Calculated properties

chalcopyrite CdGeAs2
functional: r²SCAN with spin-orbit coupling
E_inv (r2SCAN, negative for inverted bands): 0.13 eV